Simulation summary

PBEsol run on MgTe (magnesium telluride) (space group R3m, no. 160), pressure: 2 GPa finished: min. optical phonon freq. at Γ (imag. as negative) = 28.51 cm⁻¹, average κL at 300 K = 4.418 W/m-K, lattice thermal conductivity perpendicular to the c axis at 300 K = 4.516 W/m-K, c-axis component of the lattice thermal conductivity tensor at 300 K = 4.222 W/m-K, mean phonon thermal conductivity κph at 300 K, excluding phonon-isotope scattering = 4.523 W/m-K
PBEsol+D3 run on F (space group R-3m), at 4.5 GPa finished: min. optical phonon freq. at Γ (imag. as negative) = 54.35 cm⁻¹
PET-OMat-S (machine-learned potential) run on Ba2FeIr4Ge3 (barium iron iridium germanide) (space group P-4m2, no. 115) finished: min. optical phonon freq. at Γ (imag. as negative) = 57.78 cm⁻¹
GFN1-xTB (tight binding) run on In2Al2P3As (space group P-4m2), -1.5% uniaxial strain along [110] finished: min. optical phonon freq. at Γ (imag. as negative) = 29.26 cm⁻¹